Calculated properties

| Formula | Space group | Method | Result | experiment |
|---|---|---|---|---|
| orthorhombic AuAg$_{2}$ | Immm, No. 71 | r2SCAN | lowest Γ-point phonon frequency excluding acoustic modes (imaginary reported as negative) 75.35 1/cm; directionally averaged linear coefficient of thermal expansion (CTE) at 300 K 18.24 ppm/°C; overall Grueneisen parameter (T = 300 K) 2.788; C$_{p}$ at 300 K 77.13 J/(mol K); entropy at 298.15 K 135.21 J/(mol K) | - |
| cubic NbCoCuAl | F-43m, No. 216 | PET-OMAD-S (machine-learned potential) | lowest Γ-point phonon frequency excluding acoustic modes (imaginary reported as negative) 114.4 1/cm; directionally averaged linear coefficient of thermal expansion (CTE) at 300 K 11.73 ppm/°C; overall Grueneisen parameter (T = 300 K) 2.123; C$_{p}$ at 300 K 94.52 J/(mol K); entropy at 298.15 K 130.16 J/(mol K) | - |
| cubic Ca$_{2}$AuSb | Fm-3m, No. 225 | PET-OMAD-S (machine-learned potential) | lowest Γ-point phonon frequency excluding acoustic modes (imaginary reported as negative) 47.65 1/cm; directionally averaged linear coefficient of thermal expansion (CTE) at 300 K 24.07 ppm/°C; overall Grueneisen parameter (T = 300 K) 2.174; C$_{p}$ at 300 K 101.44 J/(mol K); entropy at 298.15 K 185.64 J/(mol K) | - |
| MoSi2-type FeAl$_{2}$ | I4/mmm, No. 139 | PET-OMAD-S (machine-learned potential) | lowest Γ-point phonon frequency excluding acoustic modes (imaginary reported as negative) 258.9 1/cm; directionally averaged linear coefficient of thermal expansion (CTE) at 300 K 11.21 ppm/°C; linear thermal expansivity normal to the c-axis at 300 K 13.65 ppm/°C; linear thermal expansivity along c at 300 K 6.343 ppm/°C; overall Grueneisen parameter (T = 300 K) 1.738; C$_{p}$ at 300 K 65.10 J/(mol K) | FeAl2 (phase not stated): linear thermal expansion coefficient = 11.2 10⁻⁶/K (293 K) |
| orthorhombic Hf$_{4}$CN$_{3}$ | Pmmm, No. 47 | r2SCAN | lowest Γ-point phonon frequency excluding acoustic modes (imaginary reported as negative) 106.4 1/cm; directionally averaged linear coefficient of thermal expansion (CTE) at 300 K 6.011 ppm/°C; overall Grueneisen parameter (T = 300 K) 1.810; C$_{p}$ at 300 K 158.88 J/(mol K); entropy at 298.15 K 172.80 J/(mol K) | - |
| trigonal B$_{3}$PAsSb | P3m1, No. 156 | PET-OMAD-S (machine-learned potential) | lowest Γ-point phonon frequency excluding acoustic modes (imaginary reported as negative) 96.14 1/cm; directionally averaged linear coefficient of thermal expansion (CTE) at 300 K 3.478 ppm/°C; linear thermal expansivity normal to the c-axis at 300 K 3.805 ppm/°C; linear thermal expansivity along c at 300 K 2.826 ppm/°C; overall Grueneisen parameter (T = 300 K) 0.672; C$_{p}$ at 300 K 103.98 J/(mol K) | - |
| WRh2Al | P4/mmm | r2SCAN | lowest Γ-point phonon frequency excluding acoustic modes (imaginary reported as negative) 140.0 1/cm; directionally averaged linear coefficient of thermal expansion (CTE) at 300 K 7.281 ppm/°C; overall Grueneisen parameter (T = 300 K) 2.097; C$_{p}$ at 300 K 93.24 J/(mol K); entropy at 298.15 K 114.60 J/(mol K) | - |
| monoclinic BaBi | C2/m, No. 12 | PBEsol | lowest Γ-point phonon frequency excluding acoustic modes (imaginary reported as negative) 41.84 1/cm; directionally averaged linear coefficient of thermal expansion (CTE) at 300 K 18.39 ppm/°C; overall Grueneisen parameter (T = 300 K) 1.506; C$_{p}$ at 300 K 51.20 J/(mol K); entropy at 298.15 K 110.28 J/(mol K) | - |
| LaAlSi | I41md | PET-OMAD-S (machine-learned potential) | lowest Γ-point phonon frequency excluding acoustic modes (imaginary reported as negative) 95.52 1/cm; directionally averaged linear coefficient of thermal expansion (CTE) at 300 K 11.76 ppm/°C; linear thermal expansivity normal to the c-axis at 300 K 15.78 ppm/°C; linear thermal expansivity along c at 300 K 3.728 ppm/°C; overall Grueneisen parameter (T = 300 K) 1.625; C$_{p}$ at 300 K 69.54 J/(mol K) | - |
| cubic Sr$_{2}$ZrAlO$_{6}$ | Fm-3m, No. 225 | r2SCAN | lowest Γ-point phonon frequency excluding acoustic modes (imaginary reported as negative) 73.13 1/cm; directionally averaged linear coefficient of thermal expansion (CTE) at 300 K 7.852 ppm/°C; overall Grueneisen parameter (T = 300 K) 1.449; C$_{p}$ at 300 K 205.5 J/(mol K); entropy at 298.15 K 221.7 J/(mol K) | - |
| cubic Au$_{2}$Al | Fm-3m, No. 225 | r2SCAN | lowest Γ-point phonon frequency excluding acoustic modes (imaginary reported as negative) 98.85 1/cm; directionally averaged linear coefficient of thermal expansion (CTE) at 300 K 15.06 ppm/°C; overall Grueneisen parameter (T = 300 K) 2.495; C$_{p}$ at 300 K 74.16 J/(mol K); entropy at 298.15 K 127.47 J/(mol K) | - |
| Cu3VS2Te2 | Cmm2 | PET-OMAD-S (machine-learned potential) | lowest Γ-point phonon frequency excluding acoustic modes (imaginary reported as negative) 67.67 1/cm; directionally averaged linear coefficient of thermal expansion (CTE) at 300 K 10.06 ppm/°C; overall Grueneisen parameter (T = 300 K) 0.683; C$_{p}$ at 300 K 184.16 J/(mol K); entropy at 298.15 K 262.72 J/(mol K) | - |
| CoAsTe | Pmn21 | PBEsol | lowest Γ-point phonon frequency excluding acoustic modes (imaginary reported as negative) 118.7 1/cm; directionally averaged linear coefficient of thermal expansion (CTE) at 300 K 8.793 ppm/°C; overall Grueneisen parameter (T = 300 K) 1.514; C$_{p}$ at 300 K 70.95 J/(mol K); entropy at 298.15 K 90.21 J/(mol K) | - |
| orthorhombic GaBAsSb | Pmm2, No. 25 | r2SCAN | lowest Γ-point phonon frequency excluding acoustic modes (imaginary reported as negative) 75.98 1/cm; directionally averaged linear coefficient of thermal expansion (CTE) at 300 K 6.644 ppm/°C; overall Grueneisen parameter (T = 300 K) 0.934; C$_{p}$ at 300 K 86.80 J/(mol K); entropy at 298.15 K 108.20 J/(mol K) | - |
| monoclinic Ge$_{3}$HfO$_{8}$ | P2/m, No. 10 | PBEsol | lowest Γ-point phonon frequency excluding acoustic modes (imaginary reported as negative) 111.0 1/cm; directionally averaged linear coefficient of thermal expansion (CTE) at 300 K 4.379 ppm/°C; overall Grueneisen parameter (T = 300 K) 1.007; C$_{p}$ at 300 K 217.7 J/(mol K); entropy at 298.15 K 197.2 J/(mol K) | - |
| Ga4P2AsSb | P-42m | PBEsol | lowest Γ-point phonon frequency excluding acoustic modes (imaginary reported as negative) 69.95 1/cm; directionally averaged linear coefficient of thermal expansion (CTE) at 300 K 5.524 ppm/°C; overall Grueneisen parameter (T = 300 K) 0.697; C$_{p}$ at 300 K 183.12 J/(mol K); entropy at 298.15 K 251.68 J/(mol K) | - |
| trigonal MgBe$_{2}$As$_{2}$ | P-3m1, No. 164 | PET-OMAD-S (machine-learned potential) | lowest Γ-point phonon frequency excluding acoustic modes (imaginary reported as negative) 92.82 1/cm; directionally averaged linear coefficient of thermal expansion (CTE) at 300 K 13.38 ppm/°C; linear thermal expansivity normal to the c-axis at 300 K 13.34 ppm/°C; linear thermal expansivity along c at 300 K 13.46 ppm/°C; overall Grueneisen parameter (T = 300 K) 1.379; C$_{p}$ at 300 K 108.25 J/(mol K) | - |
| MgAuIn | F-43m | PBEsol | lowest Γ-point phonon frequency excluding acoustic modes (imaginary reported as negative) 129.2 1/cm; directionally averaged linear coefficient of thermal expansion (CTE) at 300 K 14.30 ppm/°C; overall Grueneisen parameter (T = 300 K) 1.729; C$_{p}$ at 300 K 74.40 J/(mol K); entropy at 298.15 K 121.50 J/(mol K) | - |
| orthorhombic InVO$_{4}$ | Cmcm, No. 63 | PET-OMAD-S (machine-learned potential) | lowest Γ-point phonon frequency excluding acoustic modes (imaginary reported as negative) 100.5 1/cm; directionally averaged linear coefficient of thermal expansion (CTE) at 300 K 5.579 ppm/°C; overall Grueneisen parameter (T = 300 K) 0.560; C$_{p}$ at 300 K 111.90 J/(mol K); entropy at 298.15 K 118.68 J/(mol K) | - |
| monoclinic ScSbO$_{4}$ | P2$_{1}$/c, No. 14 | r2SCAN | lowest Γ-point phonon frequency excluding acoustic modes (imaginary reported as negative) 121.7 1/cm; directionally averaged linear coefficient of thermal expansion (CTE) at 300 K 3.437 ppm/°C; overall Grueneisen parameter (T = 300 K) 0.791; C$_{p}$ at 300 K 109.38 J/(mol K); entropy at 298.15 K 97.08 J/(mol K) | - |
| alpha-Zr$_{2}$N$_{2}$S | - | r2SCAN | lowest Γ-point phonon frequency excluding acoustic modes (imaginary reported as negative) 163.4 1/cm; directionally averaged linear coefficient of thermal expansion (CTE) at 300 K 6.832 ppm/°C; linear thermal expansivity normal to the c-axis at 300 K 5.627 ppm/°C; linear thermal expansivity along c at 300 K 9.241 ppm/°C; overall Grueneisen parameter (T = 300 K) 1.556; C$_{p}$ at 300 K 98.20 J/(mol K) | - |
| Sr2STe | R-3m | PBEsol | lowest Γ-point phonon frequency excluding acoustic modes (imaginary reported as negative) 98.64 1/cm; directionally averaged linear coefficient of thermal expansion (CTE) at 300 K 14.75 ppm/°C; linear thermal expansivity normal to the c-axis at 300 K 15.64 ppm/°C; linear thermal expansivity along c at 300 K 12.96 ppm/°C; overall Grueneisen parameter (T = 300 K) 1.477; C$_{p}$ at 300 K 98.40 J/(mol K) | - |
| orthorhombic ordered InP$_{0.8}$As$_{0.2}$ | Imm2, No. 44 | r2SCAN | lowest Γ-point phonon frequency excluding acoustic modes (imaginary reported as negative) 52.13 1/cm; directionally averaged linear coefficient of thermal expansion (CTE) at 300 K 4.447 ppm/°C; overall Grueneisen parameter (T = 300 K) 0.612; C$_{p}$ at 300 K 45.74 J/(mol K); entropy at 298.15 K 66.58 J/(mol K) | - |
| tetragonal TaCo$_{2}$Al | P4/mmm, No. 123 | PET-OMAD-S (machine-learned potential) | lowest Γ-point phonon frequency excluding acoustic modes (imaginary reported as negative) 132.5 1/cm; directionally averaged linear coefficient of thermal expansion (CTE) at 300 K 8.761 ppm/°C; overall Grueneisen parameter (T = 300 K) 1.747; C$_{p}$ at 300 K 91.64 J/(mol K); entropy at 298.15 K 112.80 J/(mol K) | - |